DFT results

We ran DFT (r2SCAN) on tetragonal ScHf$_{2}$Sb in P4$_{2}$/mmc, tetragonal (remark: the magnetic order is undecided) and found that its total spin moment per formula unit is 0.18 μB.

We ran r²SCAN+rVV10 on tetragonal NbCoPdSi$_{2}$ in I$\bar{4}$m2, tetragonal (remark: another spin order may be lower) and found that its total spin moment per formula unit is 1.21 μB.

We ran r²SCAN+rVV10 on orthorhombic GdIrSb in Pnma, orthorhombic (remark: the magnetic order is undecided) and found that its total spin moment per formula unit is 0.00 μB.

When hexagonal Na$_{3}$As (trisodium arsenide) in P6/mmm, hexagonal is calculated with r²SCAN+rVV10, the total spin moment per formula unit is 0.00 μB.